Simulation summary

crystal	symmetry	theory	result
VMnPd$_{14}$	P4/mmm	DFT (r2SCAN)	resistivity times mean free path along worst axis 14.3 ×10⁻¹⁶ Ω m²; spin polarisation of current 14 %
MnCoPt$_{6}$	P4/mmm	DFT (r2SCAN)	resistivity times mean free path along worst axis 10.6 ×10⁻¹⁶ Ω m²
Ba$_{2}$Pd$_{2}$Zn$_{15}$	R-3m	DFT (r2SCAN)	resistivity times mean free path along worst axis 29.6 ×10⁻¹⁶ Ω m²
SrCa$_{3}$Pt	Cm	DFT (r2SCAN)	resistivity times mean free path along worst axis 50.5 ×10⁻¹⁶ Ω m²
SrAg$_{3}$In$_{2}$	P6$_{3}$/mmc	DFT (r2SCAN)	resistivity times mean free path along worst axis 20.6 ×10⁻¹⁶ Ω m²
Sc3TaFe8	R3m	DFT (r2SCAN)	resistivity times mean free path along worst axis 27.5 ×10⁻¹⁶ Ω m²; spin polarisation of current 23 %
AgMo$_{6}$Se$_{6}$	C2/m	r²SCAN+rVV10	resistivity times mean free path along worst axis 467 ×10⁻¹⁶ Ω m²
MgAu$_{5}$Al	P4/mmm	DFT (r2SCAN)	resistivity times mean free path along worst axis 11.0 ×10⁻¹⁶ Ω m²